DFT results

SrAgIn11 (C2/m)
functional: DFT-r2SCAN
unscreened Drude plasma energy: 4.96 eV
smallest principal value of unscreened ħω_p: 4.76 eV
lowest plasmon energy: 10.81 eV
−Re(ε)/Im(ε) at a wavelength of 633 nm: 1.3
α_s (opaque sample): 18 %
light transmittance τ_v of a 10 nm layer: 14 %

Cr2NiPt5 (Pbam)
functional: DFT-r2SCAN
electronic DOS at the Fermi energy: 0.78 per eV per atom

Tl2VF6 (Immm)
functional: r2SCAN+U shifted to the HSE06 gap
refractive index at 589 nm for light polarized along a: 1.74
refractive index along the b axis at 589 nm: 1.77
refractive index along the c axis at 589 nm: 1.73

MgCrF6 (R-3)
functional: DFT-HSE06
max. abs. magnetic moment per Cr atom (within atomic spheres): 1.64 Bohr magnetons

Ce2PS (I41/amd)
functional: DFT-r2SCAN
Re ε_r at 633 nm wavelength: 4.1
ε″(633 nm): 4.7

Bi3InS6 (Cmc21)
functional: r2SCAN+rVV10
energy separation ΔE to the next valence band: 0.00 eV

P63/mmc Ti3AlC2(0001) on P63/mmc Cr2AlC(0001)
functional: r2SCAN+rVV10
interface separation energy: 4.59 J m⁻²
shortest interfacial contact distance: 2.49 Å
contact potential difference (CPD): -0.204 eV

Os impurity in Au at T = 900 K
functional: DFT-r2SCAN
free energy change per solute atom on segregation from the bulk to grain boundaries: -0.202 eV
E_seg at the most stable site: -0.051 eV
solute misfit volume: -3.233 Å³

YO2 (P-1)
functional: DFT-r2SCAN
shear modulus G: 58.2 GPa
tensile modulus: 152 GPa
Poisson ratio (ν): 0.31
volumetric mass density: 4.95 g/cm³
bulk modulus: 130 GPa
A_U: 0.88

BaTi5O11 (P21/c), interstitial O, in the growth that favours it most
functional: r2SCAN with HSE06 band edges
remark: further charges may be stable
ΔE_f(q = +4) with the Fermi energy at the VBM: -2.50 eV
ΔE_f(q = +3) with the Fermi energy at the VBM: -1.66 eV
ΔE_f(q = +2) with the Fermi energy at the VBM: -0.32 eV
ΔE_f(q = +1) with the Fermi energy at the VBM: 1.00 eV
ΔE_f(q = 0) with the Fermi energy at the VBM: 2.29 eV
ΔE_f(q = -1) with the Fermi energy at the VBM: 5.31 eV

Mo4Co2CuNi (Pmm2)
functional: DFT-PBEsol
electronic DOS in a window of about ±0.4 eV centered on the Fermi energy: 0.833 states/eV per atom

Al4BNAs4 (R3m)
functional: B3PW91
calculated energy band gap: 0.87 eV